Within r2SCAN, Pt2CoMo (Pmm2, No. 25) (spins 90° spiral) (remark: doubtful) is found to have an E − E(parallel-spin start) of 16.81 meV per Co atom.